First-principles data

EuCuSb (europium copper antimonide) [P63/mmc, hexagonal], neutral antisite Cu on the Sb sublattice (Cu_Sb), 24-atom supercell, elemental reference states
functional: HSE
remark: doubtful: it includes the strain energy of another functional's geometry
ΔE_f: 2.96 eV

AuGa5Te8 (gold gallium telluride) [C2, monoclinic], neutral interstitial Te (Te_i), 56-atom supercell, elemental reference states
functional: r²SCAN
ΔE_f: 2.01 eV

Au3Ag2 intermetallic [P4/m, tetragonal], neutral Au-site vacancy (V_Au) (next to 4 Ag and 8 Au), gold-rich, 30 atoms/cell
functional: SevenNet-l3i5 (machine-learned potential)
ΔE_f: 0.54 eV

BiSb5Se2Te7 [P3m1], neutral Te-on-Sb antisite (site 4 of 5), 45-atom cell, from the pure elements
functional: PET-MAD-S 1.6+D3(BJ) (machine-learned potential)
ΔE_f: 0.97 eV

GeHf4N2P [P-6m2, hexagonal], neutral He interstitial (He_i), 32-atom supercell, elemental reference states
functional: rMS-RPBEl
remark: doubtful: it includes the strain energy of another functional's geometry
ΔE_f: 3.22 eV

AsFrSe3 [P21, monoclinic], neutral Fr-site vacancy (V_Fr), 30-atom supercell, elemental reference states
functional: GGA-PBEsol
ΔE_f: 3.33 eV

GdAuCu4 [F-43m], neutral C interstitial, 24-atom cell, from the pure elements
functional: HSE
remark: doubtful: it includes the strain energy of another functional's geometry
ΔE_f: 3.30 eV

AlAsGa2N2 [Pm, monoclinic], neutral antisite As on the Ga sublattice (As_Ga) (site 1 of 4), 24-atom supercell, elemental reference states
functional: rev-vdW-DF2
remark: doubtful: it includes the strain energy of another functional's geometry
ΔE_f: 2.72 eV

L21 GaRu2V, neutral antisite vanadium on the Ga sublattice, 32-atom supercell, elemental reference states
functional: HSE
remark: doubtful: it includes the strain energy of another functional's geometry
ΔE_f: 1.66 eV

YSc5InN7 (yttrium scandium indium nitride) [Cm, monoclinic], neutral antisite Y on the Sc sublattice (Y_Sc) (site 3 of 5), 28-atom supercell, elemental reference states
functional: DFT-LDA
remark: doubtful: it includes the strain energy of another functional's geometry
ΔE_f: 0.37 eV

AlBaO8P2 [P-3m1, trigonal], neutral O-site vacancy (V_O) (4-fold site), 36-atom supercell, elemental reference states
functional: mBEEF
remark: doubtful: it includes the strain energy of another functional's geometry
ΔE_f: 0.66 eV

zirconium(IV) oxide [C2/m, monoclinic], neutral Zr-site vacancy (V_Zr) (site 2 of 2), oxygen-rich, 36 atoms/cell
functional: r²SCAN+D3(BJ)
ΔE_f: 6.70 eV

HfCo2NiSi5 (hafnium cobalt nickel silicide) [P3m1, trigonal], neutral Si-site vacancy (V_Si) (site 4 of 5), 36-atom supercell, elemental reference states
functional: r²SCAN
ΔE_f: 2.72 eV

BrMo3S3 [R-3, rhombohedral], neutral S-site vacancy (V_S), 28-atom supercell, elemental reference states
functional: PET-OMat-S (machine-learned potential)
ΔE_f: 3.03 eV

Cu2O [Cmcm], neutral O vacancy, O-rich
functional: r²SCAN
ΔE_f: 2.37 eV

AsGeLa4S2 [P2/m, monoclinic], neutral As-site vacancy (V_As), 32-atom supercell, elemental reference states
functional: r²SCAN+SOC
remark: doubtful: it includes the strain energy of another functional's geometry
ΔE_f: 4.31 eV